Q: What does r2SCAN give for K$_{3}$Sr$_{2}$PuO$_{6}$ (C2/m, no. 12)?
A: The net magnetic moment μ is 0.00 μ_B/atom.

Task: estimate the r2SCAN result for Ti2Si (Pnma).
Answer: net magnetic moment μ 0.00 μ_B/atom

Q: What does vdW-DF2 give for La$_{2}$AlFeO$_{6}$ (Fm$\bar{3}$m, no. 225) (1:1 superlattice)?
A: The net magnetic moment μ is 0.10 μ_B/atom.

Q: What does r2SCAN give for a (001) film of NiCu (approximately 12 Å thick)?
A: The net magnetic moment μ is 0.18 μ_B/atom.

Q: What does r2SCAN give for monoclinic NdPO$_{4}$ (remark: 4f moments left out)?
A: The net magnetic moment μ is 0.00 μ_B/atom.

Q: What does r2SCAN+U give for Fr$_{2}$NaPuI$_{6}$ (Fm$\bar{3}$m, no. 225)?
A: The net magnetic moment μ is 0.50 μ_B/atom.

Q: What does r2SCAN give for Zr$_{4}$CoPt (I422, no. 97)?
A: The net magnetic moment μ is 0.00 μ_B/atom.

Task: estimate the r2SCAN result for La$_{3}$Co$_{7}$Zn$_{2}$ (R$\bar{3}$m, no. 166).
Answer: net magnetic moment μ 0.00 μ_B/atom

Q: What does r2SCAN give for La$_{3}$Ta$_{2}$N$_{6}$ (I4/mmm, no. 139)?
A: The net magnetic moment μ is 0.00 μ_B/atom.

Task: estimate the r2SCAN result for NbCrPt2 (P4/mmm).
Answer: net magnetic moment μ 0.51 μ_B/atom

Task: estimate the r2SCAN+U result for CuAl$_{2}$O$_{4}$ (I4$_{1}$/amd, no. 141).
Answer: net magnetic moment μ 0.00 μ_B/atom

Task: estimate the r2SCAN result for Mn2PdGa8 (P4/mmm).
Answer: net magnetic moment μ 0.02 μ_B/atom

Q: What does PBEsol give for EuGa$_{2}$Se$_{4}$ (Fddd, no. 70)?
A: The net magnetic moment μ is 0.00 μ_B/atom.

Q: What does r2SCAN give for Sc$_{5}$Zr$_{3}$ (Pmm2, no. 25)?
A: The net magnetic moment μ is 0.00 μ_B/atom.

Q: What does r2SCAN+rVV10 give for AuGeSe$_{3}$ (Pm, no. 6)?
A: The net magnetic moment μ is 0.00 μ_B/atom.

Task: estimate the r2SCAN+U result for MnGe$_{2}$F$_{6}$ (C2/c, no. 15).
Answer: net magnetic moment μ 0.56 μ_B/atom

Q: What does HSE06 give for Y2BeO4 (Pnma)?
A: The net magnetic moment μ is 0.00 μ_B/atom.

Task: estimate the r2SCAN+rVV10 result for NaTl$_{2}$NpBr$_{8}$ (P2/m, no. 10).
Answer: net magnetic moment μ 0.00 μ_B/atom

Task: estimate the r2SCANh result for IrSiTe (P2$_{1}$/c, no. 14).
Answer: net magnetic moment μ 0.00 μ_B/atom

Task: estimate the r2SCAN result for Pb$_{4}$GdSb$_{3}$O$_{13}$ (R3m, no. 160).
Answer: net magnetic moment μ 0.33 μ_B/atom

Task: estimate the r2SCAN+SOC result for cubic Laves phase NpRu$_{2}$ (remark: doubtful).
Answer: net magnetic moment μ 0.75 μ_B/atom

Task: estimate the r2SCAN result for Ba$_{7}$V$_{4}$O$_{17}$ (R$\bar{3}$m, no. 166).
Answer: net magnetic moment μ 0.00 μ_B/atom

Q: What does r2SCAN give for MnPtZnGa (I$\bar{4}$m2, no. 119)?
A: The net magnetic moment μ is 0.00 μ_B/atom.

Q: What does r2SCAN+rVV10 give for Ga$_{2}$W$_{3}$Mo$_{3}$Te$_{6}$ (P$\bar{6}$, no. 174)?
A: The net magnetic moment μ is 0.00 μ_B/atom.

Q: What does r2SCAN+U give for Mn3V(PO4)6 (R3)?
A: The net magnetic moment μ is 0.06 μ_B/atom.

Q: What does MGGAC give for LiZrCoSi (P$\bar{4}$3m, no. 215)?
A: The net magnetic moment μ is 0.23 μ_B/atom.

Q: What does r2SCAN+U give for RbPb$_{2}$MoF$_{8}$ (P2/m, no. 10)?
A: The net magnetic moment μ is 0.00 μ_B/atom.

Task: estimate the vdW-DF-cx result for Nb$_{3}$Te$_{2}$ (I4/mmm, no. 139).
Answer: net magnetic moment μ 0.00 μ_B/atom

Task: estimate the r2SCAN+rVV10 result for PuOBr$_{2}$ (Immm, no. 71).
Answer: net magnetic moment μ 1.00 μ_B/atom

Q: What does r2SCAN give for Ba5In3 (P4/ncc)?
A: The net magnetic moment μ is 0.09 μ_B/atom.

Q: What does r2SCAN+rVV10 give for Pt2TeSe4 (C2/m)?
A: The net magnetic moment μ is 0.00 μ_B/atom.

Q: What does r2SCAN give for Ca$_{6}$VN$_{5}$ (P6$_{3}$/mcm, no. 193)?
A: The net magnetic moment μ is 0.00 μ_B/atom.